With r2SCAN with spin–orbit coupling, we obtain for AlGaAsP in #160 a valence-band spin-orbit splitting ΔSO of 0.21 eV, a valence-band spin splitting Δv of 0.00 meV and a conduction-electron spin splitting of 0.00 meV.
Calculations on ZnCdSe2 in #8 with r2SCAN with spin–orbit coupling yield a valence-band spin-orbit splitting ΔSO of 0.36 eV, a valence-band spin splitting Δv of 0.00 meV, a valence-band spin-splitting constant of 0.05 eV Å and a conduction-electron spin splitting of 0.00 meV.
With r2SCAN with spin–orbit coupling, we obtain for Ba3Pd2ThO9 in P-3m1 a valence-band spin-orbit splitting ΔSO of 0.11 eV, a valence-band spin splitting Δv of 0.00 meV, a valence-band spin-splitting constant of 0.00 eV Å, a conduction-electron spin splitting of 0.00 meV and a SOC-induced spin-splitting parameter α (conduction band) of 0.00 eV Å.
With r2SCAN with spin–orbit coupling, we obtain for IrKCs2F6 in #225 a valence-band spin-orbit splitting ΔSO of 0.75 eV, a valence-band spin splitting Δv of 0.00 meV, a valence-band spin-splitting constant of 0.00 eV Å, a conduction-electron spin splitting of 0.00 meV and a SOC-induced spin-splitting parameter α (conduction band) of 0.00 eV Å.
With r2SCAN with spin–orbit coupling, we obtain for lithium thioantimonate in #121 a valence-band spin-orbit splitting ΔSO of 0.075 eV, a valence-band spin splitting Δv of 0.00 meV and a conduction-electron spin splitting of 0.00 meV.
Calculations on InAgI4 in #82 with r2SCAN with spin–orbit coupling yield a valence-band spin-orbit splitting ΔSO of 0.79 eV, a valence-band spin splitting Δv of 0.00 meV, a valence-band spin-splitting constant of 0.11 eV Å, a conduction-electron spin splitting of 0.00 meV and a SOC-induced spin-splitting parameter α (conduction band) of 0.15 eV Å.